First-principles data

| compound | symmetry | method | remark | total spin moment per formula unit [μB] |
|---|---|---|---|---|
| PbMg2Cl6 | P-31m | r2SCAN+rVV10 | - | 0.00 |
| Heusler Fe2VAl | - | DFT (PBE) | - | 0.00 |
| Ba4Bi2O | I4/mmm | r2SCAN+rVV10 | - | 0.00 |
| KFe2O3 | C2/m | DFT (r2SCAN) | another spin order may be lower | 1.00 |